Computed values

monoclinic Au6Ti2Zr [C2/m] / r²SCAN / Zr 4d PDOS at E_F (states/eV/Zr atom) 1.07 / Ti 3d PDOS at E_F (states/eV/Ti atom) 1.42 / Au 5d PDOS at E_F (states/eV/Au atom) 0.086
cubic Al2CPtTi3 [Fd-3m] / r²SCAN / mean atomic volume 14.0 Å³/atom